Simulation summary

zinc-blende SiGe by PET-OMAD-S (machine-learned potential) → volume of the unit cell 169.6 Å³, number of formula units Z 4
InAl2P2As [P3m1] by PBEsol → volume of the unit cell (6 atoms) 137.2 Å³